Computed values

crystal	space group	theory	result
BaRh2In	R-3m	r2SCAN	conventional cell volume (hexagonal axes) 310.8 Å³; number of atoms in the cell 12
tetragonal Co1 Fe1 Ir1 Ti3	I4/mmm, No. 139	PET-OMat-S (machine-learned potential)	unit cell volume (Z = 4) 333.7 Å³